Computed values

We ran HSE06 on monoclinic BaHfAs2O8 [C2/m] and found that its volume of the unit cell (Z = 2) is 388.4 Å³ and its volume per atom is 16.18 Å³.
When trigonal PtZrSe4 [P-3m1] is calculated with r²SCAN+rVV10, the volume of the unit cell is 290.0 Å³ and the number of formula units Z is 2.
When perovskite strontium ferrate(IV) is calculated with HSE06, the volume of the unit cell is 56.40 Å³, the number of formula units Z is 1 and the volume per atom is 11.28 Å³.
When hexagonal Co3Rh [P-6m2] is calculated with PBEsol, the volume of the unit cell is 45.56 Å³, the number of formula units Z is 1 and the volume per atom is 11.39 Å³.
We ran PBEsol on monoclinic In3Ga3AsP5 [Pm] and found that its volume of the unit cell (24 atoms) is 582.5 Å³.
We ran PBEsol on tetragonal RhPtCuAl3 [P4mm] and found that its volume of the unit cell (Z = 1) is 80.83 Å³.
We ran BEEF-vdW on tetragonal SrCu2In2 [I4/mmm] and found that its volume of the unit cell is 235.8 Å³ and its number of atoms in the cell is 10.
When CsRbF2 [P4/mmm] is calculated with PBE, the volume of the unit cell (4 atoms) is 105.4 Å³.